* C22H28N4O6 (P-1): r²SCAN+rVV10 electron density of states mass 4.2 m_e, effective density of conduction states at 300 K 2.1e+20 per cm³, distance to the next conduction band 0.15 eV, hole density of states mass 17 m_e, effective density of valence states at 300 K 1.8e+21 per cm³, distance to the next valence band 0.10 eV